Computed values

formula; space group; system; theory; remark; energy of substitution [eV]
3R-AgAlO2; -; substitutional Zn on the Ag site, 1/7 substitution; r²SCAN+SOC; doubtful: it includes the strain energy of another functional's geometry; 0.2
AgCd2InS4; Cm; Bi substituting for S (next to 1 Ag, 1 Cd and 2 In), 1 in 16; HSE; doubtful: the cell isn't fully relaxed; 2.4
Mo2V2S3Se5; Pm; Bi substituting for V (site 2 of 2), 1 in 4; r²SCAN+D3(BJ)-ATM; -; 4.9
ZrRuAl intermetallic; No. 157; substitutional Cd on the Al site, 1/9 substitution; r²SCAN; -; 1.4
Ca2Ir3NiGe4 (calcium iridium nickel germanide); No. 21; substitutional Sn on the Ge site (site 1 of 3), 1/12 substitution; AM05; doubtful: it includes the strain energy of another functional's geometry; 0.5
Rh7Co intermetallic; No. 225; substitutional Fe on the Co site, 1/4 substitution; HSE; not the ground state; -0.5
MgCo4Ga3 intermetallic; No. 166; substitutional In on the Ga site (8-fold site), 1/12 substitution; MS-B86bl; doubtful: it includes the strain energy of another functional's geometry; 1.4
CaMgLaAg intermetallic; No. 99; substitutional In on the Mg site, 1/8 substitution; r²SCAN; -; -1.1
Zr2Sn intermetallic; No. 194; substitutional Hf on the Zr site (11-fold site), 1/24 substitution; AM05; doubtful: it includes the strain energy of another functional's geometry; 0.3
ordered Ta0.5Nb0.5WSe4; No. 156; substitutional Mo on the W site (site 2 of 2), 1/8 substitution; MACE-MPA-0 (machine-learned potential); doubtful: it includes the strain energy of another functional's geometry; -0.3
MgZr6N (magnesium zirconium nitride); No. 2; substitutional Ti on the Zr site (14-fold site), 1/18 substitution; HSE; -; 0.4
AgP2BiS6; P-1; Cl substituting for S (site 2 of 6), 1 in 24; MACE-MPA-0 (machine-learned potential); -; -0.4
Ti2Ga intermetallic; No. 139; substitutional Zr on the Ti site, 1/18 substitution; MACE-MPA-0 (machine-learned potential); -; 0.2
CoIn8; P31m; Pb substituting for In (next to 9 In), 1 in 24; r²SCAN+rVV10+SOC; -; 0.2
YScAgCu intermetallic; No. 99; substitutional Li on the Cu site, 1/8 substitution; LDA; doubtful: it includes the strain energy of another functional's geometry; 0.7
ZrAgCu intermetallic; No. 187; substitutional Hf on the Zr site, 1/12 substitution; MACE-MPA-0 (machine-learned potential); -; 0.2